Calculated properties

YAs3O9 [Cc] by r2SCAN => electron Fröhlich coupling constant 2.65, polaron binding energy for electrons 163 meV, conduction-band polaron mass 1.1 m₀, Fröhlich electron-phonon coupling parameter for holes 7.35, effective LO phonon energy ħω_LO 59 meV
Ga2S3 [Imm2, orthorhombic], free holes by HSE06 + spin-orbit coupling => maximum S²σ/τ at 300 K 11 ×10¹⁰ W/(m K² s), maximum S²σ/τ at 600 K 29 ×10¹⁰ W/(m K² s), maximum S²σ/τ at 900 K 42 ×10¹⁰ W/(m K² s)
InCuIrHf [F-43m, cubic] by PET-OMAD-S (machine-learned potential) => arithmetic mean of the Voigt and Reuss shear moduli 37.16 GPa, Hill Young's modulus EH 103.8 GPa, second-order elastic constant C11 183.5 GPa, second-order elastic constant C12 158.8 GPa, second-order elastic constant C44 74.38 GPa, νH 0.396
Ti3Te4 [R-3m] by rVV10 => mass per unit volume 5.868 g/cm³, average distance from each atom to its closest neighbor 2.819 angstrom, lattice constant a 3.920 angstrom, length of lattice vector c 41.72 angstrom, avg. NN distance at the Ti site (6 neighbors) 2.865 angstrom
Re24Sc5 [I-43m, cubic] by r2SCAN (remark: metallic, and in good metals electrons carry most of the heat) => B/G 2.61, longitudinal wave speed cL 5.15 km/s, transverse acoustic velocity 2.60 km/s, average sound velocity 2.91 km/s, ΘD 346 K, minimum lattice thermal conductivity κ_min 0.92 W m-1 K-1
ZrTiS4 [P-3m1] by r2SCAN+rVV10 => me* (DOS) 2.8 m₀, effective density of states in the conduction band at 300 K 1.2e+20 cm^-3, energy separation to the next conduction band 0.26 eV, effective mass of holes 0.69 m₀, density of states effective mass of holes 2.6 m₀, effective valence band density of states (300 K) 1.1e+20 cm^-3
SiO2/SiGe (Ge fraction 0.5) (001) interface by r2SCAN with dielectric-dependent hybrid r2SCAN band edges (remark: the glass was annealed by switching bonds; this method missed its lab check) => valence-band offset ΔEv (barrier for holes) 5.75 eV, CBM of the insulator above the VBM of the semiconductor 3.92 eV
Y6Al2O [Fm-3m] by HSE06 (remark: doubtful: it includes the strain energy of another functional's geometry) => formation energy from the elements -0.9 eV per atom
Pd9CoCr2 [P4/mmm, tetragonal] by r2SCAN => electric field gradient Vzz at Co 0.96 ×10²¹ V/m², (Vxx − Vyy)/Vzz at the Co site 0.00, absolute value of the nuclear quadrupole coupling constant of cobalt 9.70 MHz, highest zero-field quadrupole resonance frequency of the Co nuclei 2.08 MHz
Y3La5 [Cmmm, orthorhombic] by r2SCAN => atomization energy per atom 3.96 eV per atom, mass per unit volume 5.58 g/cm³
CdZnSe2 [R3m], Li on Zn's site by DD-RSH-CAM (remark: further charges may be stable) => transition level (-/+) above Ev 0.11 eV, transition level (-/+) below Ec 2.14 eV
K2YCO7P [P21/m, monoclinic] by HSE06 => calculated bandgap 6.3 eV
Pt3Ta [Pm-3m, cubic], (110) biaxial strain, ε = +1% by optB88-vdW => calculated bandgap 0.0 eV
orthorhombic AgF2 by r2SCAN => formation energy relative to the convex hull 0.0 meV per atom, atomization energy per atom 2.87 eV per atom, mass per unit volume 5.79 g/cm³ [measured: density = 5.942 g/cm³ (orthorhombic)]
film of Pd(111) on LaOCl(001) by r2SCAN+rVV10 (remark: this method failed a lab check: a work of adhesion's change between two substrates) => W_sep 0.74 J m-2, work of adhesion (limited to the metal's work of cohesion) 0.74 J m-2, contact angle (CA) 127 deg
LaCsP4O12 [P21, monoclinic] by HSEsol => formation energy from the elements -2.7 eV per atom